Computed values

MoIr [No. 65] | PBEsol+SOC | density of states within about 0.2 eV of the Fermi level: 0.830 states/eV per atom
MgInSbTe [R3m] | HSE06 hybrid DFT | calculated band gap: 1.20 eV
ZrV2O6 [No. 8] | r2SCAN meta-GGA | volume: 11.3 Å³/atom
ScCrO3 [No. 198] | r2SCAN+U | volume: 10.8 Å³/atom
MgRhTe [F-43m] | r2SCAN meta-GGA | permittivity at 633 nm (ε1): 2.5 | permittivity at 633 nm (ε2): 5.4
C2/m HgCdO2(100) on R-3m Bi2Se3(0001) | r2SCAN+rVV10 | work of separation: 0.44 J/m² | shortest distance across: 2.91 Å | interface dipole: 0.21 eV
Tl4Ni7(PO4)6 [No. 8] | r2SCAN+U | Curie Weiss temperature: -9.4 K
La4Y4Sc [No. 139], (001) face, 7.6 Å thick | HSE06 hybrid DFT | calculated band gap: 0.00 eV
Y3NiGa5 [P-62m] | r2SCAN meta-GGA | shear modulus: 64.9 GPa | Young's modulus: 157 GPa | Poisson ratio: 0.21 | density: 6.51 g/cm³ | hydrostatic bulk modulus: 90.5 GPa | universal anisotropy index: 0.33
8H-ZnS | the RPA on formation and cohesion (on r2SCAN's orbitals) | cohesive energy by the RPA: 2.95 eV per atom | formation energy by the RPA: -1.03 eV per atom; vs measured: ZnS (phase not stated): cohesive energy = 3.16 eV per atom, formation enthalpy = -205.6 kJ/mol (298 K)
FeCO3 [C2/c] | r2SCAN+U | distance to the next valence band of its spin: 0.00 eV
CsTlSnSe3 [C2/m] | r2SCAN+rVV10 | mean electron effective mass: 0.97 m_e
KIO4 [I41/a] | r2SCAN meta-GGA | mean Bader charge (K): 0.90 e | mean Bader charge (I): 3.40 e | mean Bader charge (O): -1.08 e
LiBi(CO3)2 [No. 148] | r2SCAN meta-GGA | quadrupole coupling size (O): 7.11 MHz | highest NQR line (O): 1.91 MHz
Co4PtAl5 [P4/mmm] | GGA-PBEsol | formation energy: -0.68 eV/atom
Rh2AuAl8 [No. 12] | r2SCAN meta-GGA | mean Bader charge (Au): -2.84 e
Cs2TlTiOF5 [No. 107] | r2SCAN meta-GGA | electron mass (in the ab plane): 33 m_e
vertical BiTeBr/WSe2 heterostructure of monolayers | HSE06 with r2SCAN's spin-orbit shift (remark: unreliable, as it has next to no gap) | calculated lower sheet's gap: 1.72 eV
amorphous Hf–O (33.3 at.% Hf and 66.7 at.% O), F_O center | HSE06 hybrid DFT (remark: this method failed its lab check; a learned potential made the glass) | standard deviation over sites of the transition level above valence band (0/-1): 0.29 eV | standard deviation over sites of the transition level above valence band (+1/-1): 0.28 eV
Cs3Y2PuTe6 [No. 12] | r2SCAN+rVV10 | electrons per atom (filled shells, Cs 5p): 6.0 | band centre from the valence band top (filled shells, Cs 5p): -9.03 eV | electrons per atom (filled shells, Y 4d): 1.8 | electrons per atom (filled shells, Pu 6d): 2.1 | electrons per atom (filled shells, Pu 5f): 5.3 | band centre from the valence band top (filled shells, Pu 5f): -0.75 eV
Zn2MnS3 [No. 9] | r2SCAN meta-GGA | highest phonon frequency: 339 cm-1 | highest longitudinal phonon frequency at gamma: 339 cm-1 | mean phonon frequency: 210 cm-1 | Debye temperature of the mean phonon frequency: 402 K | widest phonon gap: 60 cm-1 | zero point energy: 39.0 meV/atom
hcp Al [P63/mmc] | DFT-LDA | density of states within about 0.2 eV of the Fermi level: 0.422 states/eV per atom | mean Fermi velocity: 14.68 10⁵ m/s | shear modulus (Hill average): 25.78 GPa | Young's modulus (Hill average): 70.19 GPa | elastic constant C11: 135.3 GPa | elastic constant C12: 65.16 GPa; vs measured: Al (Fm-3m): Young's modulus = 69 GPa (wire); Al (fcc, Fm-3m): shear modulus = 27 GPa
SrCu(CO3)2 [No. 2] | r2SCAN meta-GGA | effective density of valence states at 300 K: 1.9e+20 per cm³ | distance to the next valence band of its spin: 0.58 eV | distance to the valence top of the other spin: 0.10 eV
Ca2ZrRh3 [No. 65] | r2SCAN meta-GGA | resistivity times mean free path along worst axis: 15.2 ×10⁻¹⁶ Ω m²
ThO2 [No. 225] | PET-OMat (a learned potential that was trained on PBE), at its own relaxed structure and not DFT's | formation energy: -3.90 eV/atom; vs measured: formation enthalpy = -1230.5 kJ/mol (single crystal, 298 K)
CuAuAl2Te4 [I-4] | r2SCAN+rVV10 | vibrational free energy (50 K): 26 meV/atom | vibrational free energy (100 K): 20 meV/atom | vibrational free energy (200 K): -6 meV/atom | vibrational free energy (298 K): -42 meV/atom | vibrational free energy (600 K): -197 meV/atom | vibrational free energy (1000 K): -462 meV/atom
RbEuSiS4 [No. 19], T/K = 600 | r2SCAN+rVV10 | lattice thermal conductivity (a): 0.51 W/(m K) | lattice thermal conductivity (b): 0.58 W/(m K) | lattice thermal conductivity (c): 0.27 W/(m K)
Sc4Y4As4BiSb3 [No. 160] | PET-OMat-S (machine-learned potential) | bulk modulus: 67 GPa
CaCoP [No. 12] | r2SCAN meta-GGA | plasma frequency: 1.95 eV | rms Fermi velocity: 2.51 ×10⁵ m/s | resistivity times mean free path: 34.5 ×10⁻¹⁶ Ω m² | lowest plasma frequency: 1.30 eV | highest plasma frequency: 2.44 eV | resistivity times mean free path along best axis: 24.3 ×10⁻¹⁶ Ω m²
ZnNiAlO4 [No. 15], T/K = 300 | r2SCAN+U | cubic forces at classical thermal displacements percent of harmonic: 14 | four phonon percent of heat carrying phonons scattering: 3 | tunnelling percent of conductivity: 2
PdAu6Zn [No. 139] | r2SCAN meta-GGA | states at the Fermi level: 0.31 per eV per atom
CaMg14ZnO16 [P4/mmm] | r2SCAN meta-GGA | electron density of states mass: 0.38 m_e | effective density of conduction states at 300 K: 5.8e+18 per cm³ | distance to the next conduction band: 2.24 eV | hole mass: 2.0 m_e | hole density of states mass: 4.3 m_e | effective density of valence states at 300 K: 2.2e+20 per cm³